DFT results

With r2SCAN, we obtain for orthorhombic NiGe (Pnma, no. 62) a unit cell volume of 106.3 Å³ and a number of formula units Z of 4.

Calculations on RbMn2N2 (I4/mmm, no. 139) with r2SCAN yield a unit cell volume of 159.8 Å³ and a number of atoms in the cell of 10.

Calculations on B2 ScRu (Pm-3m) with r2SCAN yield a unit cell volume of 32.55 Å³ and a number of atoms in the cell of 2.

With HSE12s, we obtain for BaLaIr2Ge2 (P4mm, no. 99) (remark: doubtful: it relaxed to a cell whose proportions differ from the given one's by over 8%) a unit cell volume of 153.4 Å³ and a number of atoms in the cell of 6.

Calculations on Rb2W3Mo3Te3Se3 (P-6) with r2SCAN yield a unit cell volume of 378.8 Å³ and a number of atoms in the cell of 14.

Calculations on Ga4AlAs2Sb3 (Imm2, no. 44) with PBEsol yield a unit cell volume of 523.0 Å³ and a number of atoms in the cell of 20.

Calculations on LuYTa2O8 (P2, no. 3) with r2SCAN yield a unit cell volume of 144.9 Å³ and a number of atoms in the cell of 12.

Calculations on NbCd2 (P6/mmm, no. 191) with r²SCAN+rVV10 yield a unit cell volume of 58.27 Å³ and a number of atoms in the cell of 3.

With r²SCAN+rVV10, we obtain for CuSbTe (C2/m, no. 12) a unit cell volume (Z = 4) of 334.8 Å³.

Calculations on Tm2Ni3B6 (Cmmm, no. 65) with PBE yield a unit cell volume (Z = 2) of 226.6 Å³.

With PBEsol, we obtain for Hg3Se2Te (Cc, no. 9) a unit cell volume of 735.0 Å³, a number of atoms in the cell of 24 and a volume per atom of 30.63 Å³.

Calculations on CaInGeH (P3m1, no. 156) with r2SCAN yield a unit cell volume of 81.31 Å³ and a number of formula units Z of 1.

With PBE+D3(BJ), we obtain for SnReS2Se2 (P-6m2) a unit cell volume (6 atoms) of 125.5 Å³ and a volume per atom of 20.91 Å³.

Calculations on Rb3IrF7 (Cm, no. 8) with r2SCAN yield a unit cell volume of 414.7 Å³ and a number of atoms in the cell of 22.

With r2SCAN, we obtain for LiLa3MnO7 (P21/m, no. 11) a unit cell volume (Z = 2) of 297.1 Å³ and a volume per atom of 12.38 Å³.

With EAM (force field), we obtain for Zr2Ag (Cmmm, no. 65) a unit cell volume (Z = 4) of 256.8 Å³.

With r²SCAN+rVV10, we obtain for ZrIn (P4/mmm) a unit cell volume (Z = 1) of 43.36 Å³.

With SCAN, we obtain for calcite-type ScBO3 a unit cell volume (hexagonal axes) of 300.2 Å³ and a number of atoms in the cell of 30.

Calculations on C15 SrPt2 with PET-OMat-S (machine-learned potential) yield a unit cell volume (Z = 8) of 488.6 Å³.

Calculations on K(NH3)OH (C2/m, no. 12) with r²SCAN+rVV10 yield a unit cell volume of 291.8 Å³ and a number of formula units Z of 4.

With r2SCAN, we obtain for Y3RhIr2ZnSn2 (Amm2, no. 38) a unit cell volume of 366.7 Å³, a number of atoms in the cell of 18 and a volume per atom of 20.37 Å³.

With LDA, we obtain for body-centered tetragonal In a unit cell volume of 50.04 Å³ and a number of atoms in the cell of 2.

With r2SCAN, we obtain for Ti2VPd (Fm-3m, no. 225) a unit cell volume of 246.9 Å³ and a number of formula units Z of 4.

Calculations on NaCuHfN2 (P-4m2) with PET-MAD-S 1.6 (machine-learned potential) yield a unit cell volume of 77.66 Å³ and a number of formula units Z of 1.